At the r2SCAN level, PdCu6 (space group R-3m) shows a net moment of 0.00 μB/atom.
According to r2SCAN+SOC, C18H16O3 (space group P-1) has a valence spin splitting of 0.00 meV, a valence spin splitting coefficient α of 0.00 eV Å, a conduction spin splitting of 0.00 meV and a conduction spin splitting coefficient α of 0.00 eV Å.
At the r2SCAN level, gamma-brass Rh2Zn11 shows a phonon energy below which half of the resistivity at 77 K lies of 11 meV.
At the r2SCAN level, Y3Pd2Zn (space group P4/mmm) shows a field gradient Vzz (Pd) of -1.74 ×10²¹ V/m², a field gradient's asymmetry (Pd) of 0.00, a quadrupole coupling size (Pd) of 27.8 MHz, a highest NQR line (Pd) of 8.33 MHz, a field gradient Vzz (Zn) of 1.85 ×10²¹ V/m² and a field gradient's asymmetry (Zn) of 0.00.
According to r2SCAN, matlockite-type EuOCl has a computed whole band gap of the insulating spin of 4.55 eV.
According to PBEsol, Sr2LaMn2O7 (space group I4mm) (ferromagnetic configuration) has an energy of formation of -2.66 eV/atom.
According to r2SCAN, Tl2SrZnF6 (space group C2/m) has a volume of 16.8 Å³/atom.
At the r2SCAN level, Rb2Al2Sb2O7 (space group P-3m1) shows a rms displacement along one axis at 0 K (Rb) of 0.050 Å, a rms displacement along one axis at 0 K (Al) of 0.046 Å, a rms displacement along one axis at 0 K (Sb) of 0.038 Å and a rms displacement along one axis at 0 K (O) of 0.064 Å.